DFT results

CdBeSSe (P3m1)
functional: PBEsol
remark: without LO-TO splitting
highest Γ-point phonon frequency: 614 cm-1

Ti2TcAl (Fm-3m)
functional: r2SCAN with the coupling to phonons
electronic heat capacity coefficient calculated with r2SCAN, after any correction for spin-orbit interaction: 4.06 mJ/(mol K²)

MgV2F6 (C2/m)
functional: r²SCAN
remark: not the ground state; doubtful: it includes the strain energy of another functional's geometry
formation energy per atom: -3.18 eV/atom

Au6Sn2Si (P21/c)
functional: r²SCAN
ρλ along the worst axis: 20.0 ×10⁻¹⁶ Ω m²

amorphous ZrO2, substitutional C on the Zr site (C_Zr)
functional: HSE06
remark: this method failed its lab check; a learned potential made the glass
standard deviation of the (0/-2) trap level above EV among sites: 0.11 eV

Sc3CoRu2Sn3 (P-62m)
functional: r²SCAN
plasma frequency ωp: 3.34 eV
Fermi velocity vF (rms): 3.66 ×10⁵ m/s
ρ0 × λ: 17.7 ×10⁻¹⁶ Ω m²
minimum unscreened plasma frequency: 2.64 eV
plasma frequency along the direction where it is highest: 4.41 eV
product of resistivity and electron mean free path along the most favourable axis: 11.1 ×10⁻¹⁶ Ω m²

CsHoCoSe3 (Cmcm), at 300 K
functional: r2SCAN+rVV10
phonon thermal conductivity along the a axis: 2.9 W m-1 K-1
lattice thermal conductivity κl in the b direction: 0.75 W m-1 K-1
c-axis phonon thermal conductivity kph: 1.4 W m-1 K-1

SrSbF5 (Pbcm)
functional: r2SCAN+rVV10
ρ: 4.79 g/cm3
decomposition energy ΔEd (compound minus competing phases): -38 meV atom⁻¹
cohesive energy per atom: 4.62 eV/atom

C6H6AgNO2 (P21/c)
functional: r2SCAN+rVV10
zz component of the Ag electric-field-gradient tensor in its principal axis system: -15.6 ×10²¹ V/m²
asymmetry parameter of the electric field gradient at Ag: 0.35
zz component of the N electric-field-gradient tensor in its principal axis system: -4.47 ×10²¹ V/m²
asymmetry parameter of the electric field gradient at N: 0.94
N quadrupolar coupling constant CQ (absolute value): 2.21 MHz
position of the highest-frequency peak in the nitrogen NQR spectrum: 2.18 MHz

Ba2SrB6O12 (R-3c)
functional: r²SCAN
F_vib(50 K): 105 meV atom⁻¹
F_vib(100 K): 103 meV atom⁻¹
F_vib(200 K): 93 meV atom⁻¹
F_vib(298 K): 78 meV atom⁻¹
F_vib(600 K): 1 meV atom⁻¹
F_vib(1000 K): -150 meV atom⁻¹

PdPt2Ni4 (C2/m)
functional: HSE06
computed band gap: 0.00 eV

ScZn2Ge2 (Cmcm)
functional: r²SCAN
ρ: 6.45 g/cm3
decomposition energy ΔEd (compound minus competing phases): 29 meV atom⁻¹
cohesive energy per atom: 3.30 eV/atom
density of states at the Fermi energy: 0.24 per eV per atom